compound	space group	method	remark	result
calcium ruthenium sulfide Ca₃RuS₆	R3̄c	DFT-PBEsol	-	unit cell volume (hexagonal axes, 60 atoms) 1279 Å³
Na₄Br₃F	Pm3̄m	vdW-DF-cx	-	unit cell volume (8 atoms) 196.0 Å³
YMnC	P4/nmm	PET-OMat-S (machine-learned potential)	-	unit cell volume 90.06 Å³; number of formula units Z 2
Ti₃Se₄Br₂	C2/m	DFT-PBEsol	-	unit cell volume (Z = 2) 396.0 Å³
strontium aluminum tin oxide SrAl₂SnO₆	R3	DFT-PBE	-	unit cell volume (hexagonal axes, Z = 3) 332.1 Å³
PtSeTe	P3m1	PBE+D3(BJ)	-	unit cell volume 65.33 Å³; number of formula units Z 1
filled skutterudite Fe₄KSb₁₂	-	DFT-PBE	-	unit cell volume 786.8 Å³; number of formula units Z 2; volume per atom 23.14 Å³
CuAlTe2	I-42d	PET-OMAD-S (machine-learned potential)	-	unit cell volume (16 atoms) 431.6 Å³
Hf2CrGa3	Pbcm	DFT-PBE	-	unit cell volume 407.8 Å³; number of atoms in the cell 24; volume per atom 16.99 Å³
Nb5Mn	P4/mmm	DFT-r2SCAN	-	unit cell volume (6 atoms) 103.4 Å³
yttrium scandium indium nitride YSc₂In₃N₆	P3̄m1	DFT-r2SCAN	-	unit cell volume 150.4 Å³; number of formula units Z 1; volume per atom 12.53 Å³
cesium rubidium indium chloride CsRb₂InCl₆	R3	DFT-PBEsol	-	unit cell volume (hexagonal axes, Z = 3) 1064 Å³
beta-GaAlO₃	C2/m	MACE-MPA-0+D3(BJ) (machine-learned potential)	-	unit cell volume (20 atoms) 199.3 Å³; volume per atom 9.964 Å³
tantalum nickel sulfide Ta₂NiS₄	P3̄m1	rVV10	-	unit cell volume (7 atoms) 119.9 Å³
Ti₃Zn₂Ga intermetallic	P4/mmm	DFT-PBEsol	-	unit cell volume 89.42 Å³; number of formula units Z 1
lithium iridium sulfide LiIrS₂	P3̄m1	GAM	-	unit cell volume 65.17 Å³; number of formula units Z 1; volume per atom 16.29 Å³
tantalum niobium nitride Ta₂NbN₃	P6̄2m	DFT-r2SCAN	-	unit cell volume 68.22 Å³; number of atoms in the cell 6; volume per atom 11.37 Å³
hafnium tantalum selenide HfTaSe	P4/nmm	rVV10	-	unit cell volume (6 atoms) 124.4 Å³
titanium germanide TiGe₂	P6₂22	DFT-PBEsol	-	unit cell volume 139.4 Å³; number of atoms in the cell 9; volume per atom 15.49 Å³
sodium silver oxide NaAgO₂	Pmmm	DFT-r2SCAN	-	unit cell volume 51.65 Å³; number of atoms in the cell 4; volume per atom 12.91 Å³
platinum germanide PtGe	P6̄m2	WC	doubtful: it relaxed to a cell whose proportions differ from the given one's by over 8%	unit cell volume (4 atoms) 69.87 Å³
yttrium gallium garnet (Ga₅Y₃O₁₂)	-	r²SCAN0	-	unit cell volume 1821 Å³; number of formula units Z 8
silver aluminum platinum fluoride AgAlPt₂F₁₂	P1̄	PET-MAD-S 1.6 (machine-learned potential)	-	unit cell volume 207.2 Å³; number of atoms in the cell 16
VMo intermetallic	Cmmm	DFT-HSE06	-	unit cell volume 56.73 Å³; number of atoms in the cell 4; volume per atom 14.18 Å³